Calculated properties

Q: What does r2SCAN meta-GGA give for BaCaPdSi3 in Fmmm, orthorhombic?
A: The energy above hull is 50 meV/atom, the cohesive energy is 4.34 eV/atom, the states at Fermi level is 0.45 per eV per atom, the unenhanced Sommerfeld coefficient is 6.42 mJ/(mol K²) and the density is 4.36 g/cm³.

Task: estimate the r2SCAN meta-GGA result for Ta2MnB2 in P4/mbm, tetragonal.
Answer: energy above hull 10 meV/atom, cohesive energy 7.00 eV/atom, states at Fermi level 0.41 per eV per atom, unenhanced Sommerfeld coefficient 4.80 mJ/(mol K²), density 13.01 g/cm³ and formation energy with spin-orbit coupling -0.700 eV/atom

Q: What does r2SCAN meta-GGA give for Ca3ZnSi2 in Pnma, orthorhombic?
A: The energy above hull is 47 meV/atom, the cohesive energy is 3.33 eV/atom, the states at Fermi level is 0.32 per eV per atom, the unenhanced Sommerfeld coefficient is 4.56 mJ/(mol K²) and the density is 2.68 g/cm³.

Task: estimate the r2SCAN meta-GGA result for CaAl2Se2S2 in Cccm, orthorhombic.
Answer: vibrational entropy (50 K) 21.7 J/(mol K), vibrational entropy (100 K) 67.9 J/(mol K), vibrational entropy (200 K) 148.4 J/(mol K), vibrational entropy (298 K) 207.2 J/(mol K), vibrational entropy (600 K) 322.0 J/(mol K) and vibrational entropy (1000 K) 409.5 J/(mol K)

Q: What does PBEsol+DMFT give for RhSn2 in Fm-3m, cubic?
A: The electronic heat capacity coefficient γ is 2.733 mJ/(mol K²).

Task: estimate the r2SCAN, harmonic, at constant volume result for Na2Cd2OTe2 in I4/mmm, tetragonal.
Answer: harmonic heat capacity at 298 K by r2SCAN 166.6 J/(mol K)

Task: estimate the r2SCAN meta-GGA result for Y11Ni4Zn9 in Cmmm, orthorhombic.
Answer: energy above hull 15 meV/atom, cohesive energy 3.60 eV/atom, states at Fermi level 0.69 per eV per atom, unenhanced Sommerfeld coefficient 39.4 mJ/(mol K²) and density 5.96 g/cm³

Task: estimate the r2SCAN meta-GGA result for NaLiNb2Se4 in P-3m1, trigonal.
Answer: vibrational entropy (50 K) 16.0 J/(mol K), vibrational entropy (100 K) 67.2 J/(mol K), vibrational entropy (200 K) 165.6 J/(mol K), vibrational entropy (298 K) 236.8 J/(mol K), vibrational entropy (600 K) 370.4 J/(mol K) and vibrational entropy (1000 K) 471.2 J/(mol K)

Q: What does r2SCAN, harmonic give for BiSc6S4 in Cmcm?
A: The ratio of the lowest phonon gap's upper edge to its lower (1 if there is no gap) by r2SCAN is 1.17, the zero-point energy by r2SCAN is 39.4 meV per atom and the vibrational entropy at 298 K by r2SCAN is 316 J/(mol K).

Q: What does r2SCAN meta-GGA give for Ca2Ni3AlP4 in P-4m2, tetragonal?
A: The energy above hull is 104 meV/atom, the cohesive energy is 4.37 eV/atom, the states at Fermi level is 0.30 per eV per atom, the unenhanced Sommerfeld coefficient is 7.0 mJ/(mol K²) and the density is 4.51 g/cm³.

Task: estimate the r2SCAN meta-GGA result for Hf6SnSb in Pm-3, cubic.
Answer: energy above hull 97 meV/atom, cohesive energy 5.76 eV/atom, states at Fermi level 1.17 per eV per atom, unenhanced Sommerfeld coefficient 22.08 mJ/(mol K²), density 12.67 g/cm³ and formation energy with spin-orbit coupling -0.266 eV/atom

Task: estimate the r2SCAN meta-GGA result for CaLa3Co in Pm-3m, cubic.
Answer: energy above hull 73 meV/atom, cohesive energy 3.69 eV/atom, states at Fermi level 1.22 per eV per atom, unenhanced Sommerfeld coefficient 14.40 mJ/(mol K²) and density 4.91 g/cm³

Q: What does r2SCAN meta-GGA give for KTc(PO4)2 in R-3?
A: The energy above hull is 38 meV/atom, the cohesive energy is 5.19 eV/atom, the states at Fermi level is 0.10 per eV per atom, the unenhanced Sommerfeld coefficient is 2.9 mJ/(mol K²) and the density is 3.25 g/cm³.

Q: What does PBEsol+DMFT give for Ti4Cu3Ni3 in Cmmm (1 + 1 superlattice)?
A: The electronic heat capacity coefficient γ is 34.68 mJ/(mol K²).

Q: What does PBEsol+DMFT give for the (101) surface of δ′-Ti2N in I41/amd (3.7 Å film)?
A: The electronic heat capacity coefficient γ is 20.607 mJ/(mol K²).

Experiment gives TbAl2 (Fd-3m) a density of 5.807 g/cm³ (X-ray density).
Q: What does r2SCAN meta-GGA give for TbAl2 in Fd-3m, cubic?
A: The energy above hull is 0.0 meV/atom, the states at Fermi level is 0.73 per eV per atom, the unenhanced Sommerfeld coefficient is 5.16 mJ/(mol K²) and the density is 5.84 g/cm³.

Q: What does PBEsol+DMFT give for Sc2TiSiC in P4/mmm, tetragonal?
A: The electronic heat capacity coefficient γ is 9.015 mJ/(mol K²).

Q: What does PBEsol+DMFT give for NiAg7 in Fm-3m?
A: The electronic heat capacity coefficient γ is 8.168 mJ/(mol K²).

Q: What does PBEsol+DMFT give for PdAg in P21/m, monoclinic?
A: The electronic heat capacity coefficient γ is 1.012 mJ/(mol K²).

Task: estimate the PET-MAD, harmonic, at constant volume, on a structure that the potential relaxed and DFT didn't result for La3Rh2Pt in P63/mmc, hexagonal (at: M).
Answer: harmonic heat capacity at 298 K by a learned potential 146.4 J/(mol K)

Task: estimate the r2SCAN meta-GGA result for Sc2Sn in Pnma, orthorhombic.
Answer: energy above hull 43 meV/atom, cohesive energy 4.40 eV/atom, states at Fermi level 0.71 per eV per atom, unenhanced Sommerfeld coefficient 5.01 mJ/(mol K²), density 5.02 g/cm³ and formation energy with spin-orbit coupling -0.630 eV/atom

Q: What does PBEsol+DMFT at 600 K with a fixed double counting give for Sc3NiAs2 in Pnma, orthorhombic?
A: The magnetic ions' share of the states at the poorer edge of the gap by DMFT, taken as 0 if there is no gap or a wide band sets it is 0.00 % and the electronic heat capacity coefficient by DMFT is 11.28 mJ/(mol K²).

Task: estimate the r2SCAN meta-GGA result for La2NiZnC in P4/mmm, tetragonal.
Answer: energy above hull 54 meV/atom, cohesive energy 4.60 eV/atom, states at Fermi level 0.75 per eV per atom, unenhanced Sommerfeld coefficient 8.90 mJ/(mol K²) and density 6.50 g/cm³

Task: estimate the r2SCAN meta-GGA result for Zr4O5N2 in I4cm, tetragonal.
Answer: isochoric heat capacity (50 K) 20 J/(mol K), isochoric heat capacity (100 K) 73 J/(mol K), isochoric heat capacity (200 K) 158 J/(mol K), isochoric heat capacity (298 K) 206 J/(mol K), isochoric heat capacity (600 K) 253 J/(mol K) and isochoric heat capacity (1000 K) 266 J/(mol K)

Q: What does a learned potential, harmonic, on a structure that the potential relaxed and DFT didn't give for BaInO in Pbcm, orthorhombic?
A: The ratio of the lowest phonon gap's upper edge to its lower (1 if there is no gap) by a learned potential is 1, the zero-point energy by a learned potential is 25.0 meV per atom and the vibrational entropy at 298 K by a learned potential is 124.5 J/(mol K).

Task: estimate the PBEsol+DMFT result for NbMnFeGa in P-43m, cubic.
Answer: electronic heat capacity coefficient γ 37.052 mJ/(mol K²)

Q: What does r2SCAN meta-GGA give for Ag9In4 with Ga on 8 of 16 In sites?
A: The volume change on forming from the elements is -5.50 %, the heat of formation is -0.0209 eV/atom and the energy above competing phases is 0.0121 eV/atom.

Task: estimate the r2SCAN meta-GGA result for CaPdAuSn2 in P4/nmm, tetragonal.
Answer: energy above hull 87 meV/atom, cohesive energy 3.82 eV/atom, states at Fermi level 0.41 per eV per atom, unenhanced Sommerfeld coefficient 4.75 mJ/(mol K²), density 8.36 g/cm³ and formation energy with spin-orbit coupling -0.597 eV/atom

Q: What does r2SCAN+rVV10 give for a-Ge15S85 (remark: a learned potential made the glass)?
A: The vibrational entropy at 300 K is 3.80 k_B per atom and the zero-point energy is 43.3 meV/atom.

Q: What does r2SCAN meta-GGA give for La8FeSn2 in C2/m, monoclinic?
A: The energy above hull is 74 meV/atom, the cohesive energy is 4.21 eV/atom, the states at Fermi level is 0.84 per eV per atom, the unenhanced Sommerfeld coefficient is 21.8 mJ/(mol K²), the density is 6.78 g/cm³ and the formation energy with spin-orbit coupling is -0.330 eV/atom.

Task: estimate the PBEsol+DMFT result for the (001) facet of Ba2CuO4 in I4/mmm, tetragonal (film thickness 12.8 Å).
Answer: electronic heat capacity coefficient γ 2.429 mJ/(mol K²)

Task: estimate the r2SCAN meta-GGA result for Pr2O2Te in I4/mmm, tetragonal.
Answer: vibrational entropy (50 K) 20.0 J/(mol K), vibrational entropy (100 K) 55.5 J/(mol K), vibrational entropy (200 K) 111.5 J/(mol K), vibrational entropy (298 K) 152.5 J/(mol K), vibrational entropy (600 K) 233.5 J/(mol K) and vibrational entropy (1000 K) 296.0 J/(mol K)